Calculated properties

Task: estimate the DFT-PBEsol result for monoclinic ordered Hf0.5Ti0.5N [C2].
Answer: conventional cell volume 250.7 Å³ and number of atoms in the cell 24